Simulation summary

Q: What does PBEsol+DMFT give for TaMoCo5Ni (P4/mmm)?
A: The largest lasting magnetic moment of any d shell in the paramagnetic regime is 0.230 Bohr magnetons, the largest instantaneous d-shell moment m_inst is 1.761 Bohr magnetons and the QP mass enhancement is 1.497.

Task: estimate the PBEsol+DMFT result for C49 TiSi2 (Cmcm) (-2% biaxial strain in the (100) plane).
Answer: largest lasting magnetic moment of any d shell in the paramagnetic regime 0.035 Bohr magnetons, largest instantaneous d-shell moment m_inst 1.633 Bohr magnetons and QP mass enhancement 1.092

Q: What does PBEsol+DMFT give for HfNb3O8 (R-3m) (on the lattice of HfZr3O8)?
A: The largest lasting magnetic moment of any d shell in the paramagnetic regime is 0.925 Bohr magnetons and the largest instantaneous d-shell moment m_inst is 1.481 Bohr magnetons.

Task: estimate the PBEsol+DMFT result for NiGaSn2O6 (R3).
Answer: largest lasting magnetic moment of any d shell in the paramagnetic regime 1.920 Bohr magnetons and largest instantaneous d-shell moment m_inst 1.948 Bohr magnetons

Task: estimate the PBEsol+DMFT result for NiSbSn (R-3m) (-1.5% biaxial strain in the (0001) plane, other dimensions held).
Answer: largest lasting magnetic moment of any d shell in the paramagnetic regime 0.039 Bohr magnetons, largest instantaneous d-shell moment m_inst 0.952 Bohr magnetons and QP mass enhancement 1.132

Task: estimate the PBEsol+DMFT result for the cobalt silicide Co₃Si₂ (R3̄m, #166).
Answer: largest lasting magnetic moment of any d shell in the paramagnetic regime 0.214 Bohr magnetons, largest instantaneous d-shell moment m_inst 1.380 Bohr magnetons and QP mass enhancement 1.469

Task: estimate the PBEsol+DMFT result for intermetallic Pd₃Au (Cmmm, #65).
Answer: largest lasting magnetic moment of any d shell in the paramagnetic regime 0.123 Bohr magnetons, largest instantaneous d-shell moment m_inst 0.698 Bohr magnetons and QP mass enhancement 1.213

Task: estimate the PBEsol+DMFT result for Ga substituting for Pt in CoPt3 (Pm-3m) (8.33% Ga).
Answer: largest lasting magnetic moment of any d shell in the paramagnetic regime 1.578 Bohr magnetons and largest instantaneous d-shell moment m_inst 1.895 Bohr magnetons